| compound | space group | functional | remark | result |
|---|---|---|---|---|
| In3AsSb2 | I-4m2 | PET-MAD-S 1.6 (machine-learned potential) | - | unit cell volume (Z = 2) 391.9 Å³; volume per atom 32.65 Å³ |
| thortveitite-type Sc2Ge2O7 | C2/m | DFT-HSE06 | - | volume of the unit cell (22 atoms) 274.9 Å³; volume per atom 12.49 Å³ |
| Cs4GeO4 | C2/c | B3LYP | - | cell volume 929.9 Å³; number of formula units Z 4 |
| BaLaAuTe3 | Cmcm | r2SCAN+rVV10 | - | unit cell volume 805.7 Å³; number of formula units Z 4; volume per atom 33.57 Å³ |
| Fe4Co5 | I4/mmm | DFT-r2SCAN | - | cell volume 204.5 Å³; number of formula units Z 2 |
| PbZnSeTe | Cc | DFT-r2SCAN | doubtful: this method may have relaxed the cell to another structure than the given one | cell volume V (16 atoms) 483.6 Å³; volume per atom 30.22 Å³ |
| ScInN2 | R3m | DFT (LDA) | - | unit cell volume (hexagonal axes) 174.9 Å³; number of atoms in the cell 12 |
| Sr3Pd | Pnma | r2SCAN+rVV10 | - | unit-cell volume (16 atoms) 616.6 Å³ |
| CuAgCdGeS2Te2 | P1 | DFT-PBEsol | - | conventional cell volume (8 atoms) 197.7 Å³ |
| Al3B2NAs4 | R3m | HISS | - | volume of the conventional unit cell (hexagonal axes, Z = 3) 484.7 Å³ |
| Re2AlB2 | Cmmm | DFT-r2SCAN | - | cell volume V (Z = 2) 105.7 Å³ |
| brucite Mg(OH)2 | - | r2SCAN+rVV10 | - | volume of the conventional unit cell 39.20 Å³; number of atoms in the cell 5 |
| TaVPt2Al2 | P-4m2 | DFT-r2SCAN | - | volume of the conventional unit cell 105.3 Å³; number of formula units Z 1; volume per atom 17.56 Å³ |
| LiMgCu12Al2 | Imm2 | DFT-r2SCAN | - | unit cell volume 389.1 Å³; number of formula units Z 2; volume per atom 12.16 Å³ |
| As2O3 | Cc | DFT-r2SCAN | - | volume of the conventional unit cell (20 atoms) 342.6 Å³; volume per atom 17.13 Å³ |
| V4W4SnSi3 | P-43m | PET-OMat-S (machine-learned potential) | - | unit cell volume (12 atoms) 216.9 Å³ |
| CsCl-type LiAg | Pm-3m | PET-OMat-S (machine-learned potential) | - | conventional cell volume (Z = 1) 32.20 Å³ |
| Cr2NbO5F | P1 | r2SCAN+rVV10 | - | conventional cell volume (Z = 1) 94.05 Å³; volume per atom 10.45 Å³ |
| Sn2S3Se | R-3m | DFT-PBEsol | - | unit-cell volume (hexagonal axes) 862.9 Å³; number of formula units Z 6; volume per atom 23.97 Å³ |
| rutile GeO2 | P42/mnm | DFT (LDA) | - | cell volume V (6 atoms) 54.96 Å³ |
| TaNb3Ir5 | Imm2 | DFT-PBEsol | - | cell volume 280.2 Å³; number of formula units Z 2 |
| Ba2MoN3 | Cmce | DFT-r2SCAN | - | cell volume 945.1 Å³; number of formula units Z 8 |
| luzonite-type InGa3P4 | - | GFN1-xTB (tight binding) | - | unit cell volume 185.0 Å³; number of atoms in the cell 8; volume per atom 23.12 Å³ |
| YbAu3 | Pmmn | DFT-r2SCAN | doubtful | unit cell volume (Z = 2) 156.8 Å³ |
| FeNi12As3 | P4/mmm | DFT-r2SCAN | - | cell volume V (16 atoms) 178.7 Å³; volume per atom 11.17 Å³ |
| Sb2Po3 | C2/m | r2SCAN+D4 | - | unit cell volume (20 atoms) 706.6 Å³; volume per atom 35.33 Å³ |
| Ga3NAs2 | I-4m2 | DFT-r2SCAN | - | unit-cell volume 221.0 Å³; number of formula units Z 2; volume per atom 18.41 Å³ |
| BaTiAs2O8 | P-3 | DFT-PBEsol | - | unit cell volume (12 atoms) 171.6 Å³ |
| Ta3Ru2Al | P4/mmm | DFT-PBEsol | - | volume of the unit cell 95.93 Å³; number of formula units Z 1 |
| SnGe3P4 | C2/m | rev-vdW-DF2 | - | unit cell volume 736.0 Å³; number of formula units Z 4; volume per atom 23.00 Å³ |
| LiIBr2 | C2/m | BLYP | - | unit cell volume 283.0 Å³; number of atoms in the cell 8 |
| V2O5 | I2_13 | DFT-r2SCAN | - | cell volume (28 atoms) 811.2 Å³ |